DFT (r2SCAN) run on Cu₂La₂AsO₂Se (P4mm, No. 99) finished: plasma frequency = 2.45 eV, rms Fermi velocity = 4.58 ×10⁵ m/s, resistivity times mean free path = 37.9 ×10⁻¹⁶ Ω m², lowest plasma frequency = 0.37 eV, highest plasma frequency = 2.99 eV, resistivity times mean free path along best axis = 25.5 ×10⁻¹⁶ Ω m²
DFT (r2SCAN) run on BaRh12P6 (R-3m) finished: plasma frequency = 2.42 eV, rms Fermi velocity = 2.53 ×10⁵ m/s, resistivity times mean free path = 22.4 ×10⁻¹⁶ Ω m², lowest plasma frequency = 2.37 eV, highest plasma frequency = 2.50 eV, resistivity times mean free path along best axis = 21.4 ×10⁻¹⁶ Ω m²
r2SCAN+U run on RhNiY₂O₆ (P2₁/c, No. 14) finished: plasma frequency = 0.48 eV, rms Fermi velocity = 0.97 ×10⁵ m/s, resistivity times mean free path = 241 ×10⁻¹⁶ Ω m², lowest plasma frequency = 0.42 eV, highest plasma frequency = 0.56 eV, resistivity times mean free path along best axis = 211 ×10⁻¹⁶ Ω m²
DFT (r2SCAN) run on Ga₄Pt₃Ca (P4/mmm, No. 123) finished: plasma frequency = 5.93 eV, rms Fermi velocity = 7.74 ×10⁵ m/s, resistivity times mean free path = 11.3 ×10⁻¹⁶ Ω m², lowest plasma frequency = 5.08 eV, highest plasma frequency = 6.32 eV, resistivity times mean free path along best axis = 9.95 ×10⁻¹⁶ Ω m²